Simulation summary

Crystal & Symmetry & Case & Method & Remark & Result \\
\hline
Cd$_{2}$HgZnSe$_{3}$S & Pmm2 & -2.4% (001) biaxial strain & LDA & - & elastic strain energy 5.211 meV atom⁻¹; direction-averaged in-plane stress σ$_{ip}$ (positive for tension) -1.391 GPa \\
Ca$_{2}$AuCu$_{4}$As$_{3}$ & P$\bar{4}$m2 & +1.2% (001) biaxial strain & PBEsol & doubtful & elastic strain energy 1.519 meV atom⁻¹ \\
SnGeSi & C2/m & -0.8% (100) biaxial strain & r2SCAN & - & elastic strain energy 1.527 meV atom⁻¹; direction-averaged in-plane stress σ$_{ip}$ (positive for tension) -1.216 GPa \\
CdMgSSe & R3m & +1.5% biaxial strain in the (0001) plane & LDA & - & elastic strain energy 3.307 meV atom⁻¹; direction-averaged in-plane stress σ$_{ip}$ (positive for tension) 1.441 GPa \\